Simulation summary

Crystal & Symmetry & Theory & Result \\
\hline
FeNi₂ & Cmcm, #63 & DFT (r2SCAN) & interband ε2 (0.5 eV) 31; interband ε2 (0.75 eV) 31; interband ε2 (1 eV) 25; interband ε2 (1.25 eV) 22; interband ε2 (1.5 eV) 28; interband ε2 (2 eV) 29 \\
CeCuOTe & P4/nmm, #129 & hybrid DFT (HSE06) & largest spin moment on one atom 0.929 μB \\